DFT results

At the DFT-r2SCAN level, La1 O4 P1 in Cmcm shows a B/G ratio of 2.72, a longitudinal wave speed cL of 5.81 km s⁻¹, a shear sound velocity of 2.89 km s⁻¹, an average speed of sound of 3.24 km s⁻¹, a θD of 400 K and a lower limit of lattice thermal conductivity of 1.1 W/m-K.
According to HSE06+SOC, conduction electrons in Ge1 O5 Pb3 in P21 has a thermoelectric power (TEP) at room temperature with doping of 1e+18 per cubic centimetre of -484 μV/K, a thermoelectric power (TEP) at room temperature with doping of 1e+19 per cubic centimetre of -288 μV/K, a thermoelectric power (TEP) at room temperature with doping of 1e+20 per cubic centimetre of -113 μV/K and a thermoelectric power (TEP) at room temperature with doping of 1e+21 per cubic centimetre of -34 μV/K.
At the r2SCAN+rVV10 with HSE06 band edges level, P63/mmc Ru(10-11) on I-42d ZnSnSb2(101) (remark: this method failed a lab check: a barrier's change between two metals on one substrate) shows an electron injection barrier of 0.45 eV and a hole injection barrier of -0.09 eV.
At the DFT-r2SCAN level, CaMgAg4Ga2 in R-3m shows a position of the reflectivity dip of 460 nm and a dip reflectance of 52 %.
According to MACE-MPA-0 (machine-learned potential), Ba2 Co1 O6 Os1 in Fm-3m (remark: not the ground state) has a cell volume per atom of 13.9 Å3/atom.
At the DFT-HSE06 level, double perovskite Ca3TeO6 (010) (outermost layer O, subsurface O and CaO, from the bulk band edges) shows a surface IP of 7.51 eV.
At the DFT-r2SCAN level, Al4 Ba1 O12 Sb2 in I4/m shows a frequency of the strongest Raman-active phonon of 763 1/cm, a strongest Raman peak area as % of total spectral area of 26, a Raman scattering efficiency of the most intense mode of 67 ×10⁻⁹ per cm per sr, a Raman efficiency (total) of 260 ×10⁻⁹ per cm per sr and an isotropic average of the electronic dielectric tensor of 3.33.
At the r2SCAN+U level, Sr4CoSbO8 in Cmmm (at 300 K) shows an a-axis κph within one 100 nm crystallite of 1.8 W/m-K, a κL along b in a single 100 nm grain of 1.4 W/m-K and a lattice contribution to the thermal conductivity along c within one grain of size 100 nm of 1.7 W/m-K.
According to HSE06+SOC, conduction electrons in Be1 P4 Si2 Zn1 in I-4 has a thermoelectric power (TEP) at room temperature with doping of 1e+18 per cubic centimetre of -495 μV/K, a thermoelectric power (TEP) at room temperature with doping of 1e+19 per cubic centimetre of -301 μV/K, a thermoelectric power (TEP) at room temperature with doping of 1e+20 per cubic centimetre of -128 μV/K and a thermoelectric power (TEP) at room temperature with doping of 1e+21 per cubic centimetre of -35 μV/K.
At the r2SCAN+rVV10 level, amorphous Zr90Ge5Hf5 oxide (remark: a learned potential made the glass) shows an average Born effective charge of Ge of 3.90 e, an average Born effective charge of Hf of 4.92 e, an average Born effective charge of O of -2.55 e and an average Born effective charge of Zr of 5.17 e.
According to DFT-r2SCAN, Au3ZnSb2 in I4/mmm has a density of electronic states at εF of 0.41 per eV per atom.
According to r2SCAN+rVV10, Ta2C(01-11) on top of SrHfO3(010) (remark: this method failed a lab check: work of separation) has a separation work of 2.05 J m⁻².